r2SCAN meta-GGA predicts that trigonal TiPbTeO6 [#149] has a volume of 14.1 Å³ per atom. r2SCAN+rVV10 predicts that monoclinic Mo2SnS5Se [#8] (-2% biaxial strain in the (001) plane) has a volume of 20.3 Å³ per atom.